When Ba2I3Br [P-3m1, #164] is calculated with PBEsol, the cell volume V is 225.8 Å³ and the number of formula units Z is 1. When Ca26MnF54 [Fm-3m, #225] is calculated with r2SCAN, the cell volume V (324 atoms) is 4312 Å³. When Rh2CoSn [Fm-3m, #225] is calculated with PBE, the cell volume V (Z = 4) is 240.0 Å³ and the volume per atom is 15.00 Å³. We ran PBEsol on Hf6MoAl [I4/mmm, #139] and found that its cell volume V is 315.9 Å³ and its number of atoms in the cell is 16. We ran r2SCAN on LaPt3Ge [I4mm] and found that its cell volume V is 192.3 Å³ and its number of atoms in the cell is 10. When Hg3Zn5O8 [Pm] is calculated with PBE, the cell volume V is 228.4 Å³, the number of atoms in the cell is 16 and the volume per atom is 14.28 Å³. We ran HSE06 on TaNbP2 [Pmm2] and found that its cell volume V is 125.0 Å³ and its number of formula units Z is 2. When B4PAsSb2 [Pmm2, #25] is calculated with HISS, the cell volume V (Z = 1) is 119.2 Å³. When monoclinic indium vanadate [C2/m, #12] is calculated with PET-MAD-S 1.6 (machine-learned potential), the cell volume V is 661.2 Å³ and the number of atoms in the cell is 48. When 8H-silicon carbide [P63mc, #186] is calculated with MACE-MPA-0+D3(BJ) (machine-learned potential), the cell volume V (Z = 8) is 165.5 Å³. We ran rev-vdW-DF2 on K2Li2ZrTe4 [C222, #21] and found that its cell volume V (18 atoms) is 613.6 Å³. When copper germanium telluride [Imm2, #44] is calculated with r2SCAN+rVV10, the cell volume V is 316.6 Å³ and the number of atoms in the cell is 12. We ran SevenNet-l3i5 (machine-learned potential) on Nb6NiPt [Pm-3, #200] and found that its cell volume V (8 atoms) is 137.4 Å³ and its volume per atom is 17.17 Å³. We ran r2SCAN on V6GeAs [Pm-3] and found that its cell volume V (8 atoms) is 105.2 Å³ and its volume per atom is 13.15 Å³. We ran r2SCAN on CrMnCo4GaSn [P4/mmm, #123] and found that its cell volume V (Z = 1) is 98.48 Å³. When CdI2-type SiS2 [P-3m1] is calculated with r2SCAN+rVV10, the cell volume V is 54.93 Å³, the number of formula units Z is 1 and the volume per atom is 18.31 Å³. We ran r2SCAN on MgHgSe2 [Pmn21, #31] and found that its cell volume V (8 atoms) is 205.8 Å³. When rock-salt barium oxide [Fm-3m, #225] is calculated with SevenNet-0 (machine-learned potential), the cell volume V (8 atoms) is 176.2 Å³. We ran PET-MAD-S 1.6 (machine-learned potential) on Hf3CN2 [P-3m1, #164] and found that its cell volume V (6 atoms) is 71.75 Å³ and its volume per atom is 11.96 Å³. We ran PBE on Mn5Si3-type Y5Si3 and found that its cell volume V is 394.7 Å³, its number of formula units Z is 2 and its volume per atom is 24.67 Å³. We ran PBEsol on UPd5Al2 [I4/mmm] and found that its cell volume V (Z = 2) is 250.0 Å³ and its volume per atom is 15.62 Å³. When Cs3CaCe3S8 [R-3m, #166] is calculated with r2SCAN+rVV10, the cell volume V (hexagonal axes, 45 atoms) is 1423 Å³ and the volume per atom is 31.62 Å³. When Ca3PdAu3 [C2/m, #12] is calculated with r2SCAN, the cell volume V (28 atoms) is 661.4 Å³. We ran r2SCAN+U on ZnFe3O2(PO4)2 [P21/c] and found that its cell volume V is 354.9 Å³ and its number of atoms in the cell is 32. When MgZrN2 [R-3m, #166] is calculated with PBE, the cell volume V (hexagonal axes, Z = 3) is 139.1 Å³. We ran PET-OMat-S (machine-learned potential) on SrPb5Te6 [C2/m, #12] and found that its cell volume V is 863.0 Å³ and its number of formula units Z is 2. When CaLa2CSn [Cmmm] is calculated with r2SCAN, the cell volume V is 274.0 Å³ and the number of formula units Z is 2. When WCrFe [Imma] is calculated with PET-OMat-S (machine-learned potential), the cell volume V (12 atoms) is 151.1 Å³. We ran r2SCAN on iron ditelluride [Pa-3, #205] and found that its cell volume V (12 atoms) is 296.8 Å³. We ran r2SCAN on Zr3Mn2Ni [P4/mmm, #123] and found that its cell volume V is 107.9 Å³, its number of atoms in the cell is 6 and its volume per atom is 17.99 Å³. When ScRh4Al3 [R-3m, #166] is calculated with r2SCAN+SOC, the cell volume V (hexagonal axes) is 335.9 Å³ and the number of atoms in the cell is 24. We ran r2SCAN on MoMnSi [P-62m, #189] and found that its cell volume V (Z = 3) is 121.6 Å³.